Compound; Symmetry; Method; Result
PtFe2Nb; No. 123; r2SCAN meta-GGA; "volume of the unit cell (4 atoms) 55.44 Å³; volume per atom 13.86 Å³"
ZnAlSbTe; R3m; HSE06+D3; "unit cell volume (hexagonal axes) 669.1 Å³; number of atoms in the cell 24"
MgC2; No. 136; rVV10; "unit cell volume 77.47 Å³; number of formula units Z 2"
Ca2Ir4LiSi3; P-4m2; r2SCAN meta-GGA; "volume of the conventional unit cell 165.5 Å³; number of atoms in the cell 10"
SnGe; No. 186; DFT (PBEsol); "unit cell volume 114.1 Å³; number of formula units Z 2; volume per atom 28.54 Å³"
ZnTa3B8; P6/mmm; r2SCAN meta-GGA; unit cell volume (12 atoms) 111.4 Å³
ZnTi4; No. 69; DFT (PBEsol); "volume of the conventional unit cell 318.6 Å³; number of atoms in the cell 20"
InSbS3; No. 36; HSE06+D3(BJ); "unit-cell volume 450.7 Å³; number of formula units Z 4"